Nb2Sn3 (space group Cmce), (0 1 0) facet, t_film = 10.1 Å
functional: HSE03
density of states within about 0.2 eV of the Fermi energy: 0.490 states/eV per atom

a-Hf18.4Zr16.3O56.8N8.5
functional: r2SCAN with HSE06's shift
remark: a learned potential made the glass
calculated Tauc-plot optical bandgap: 3.953 eV
refractive index n at λ = 633 nm: 2.249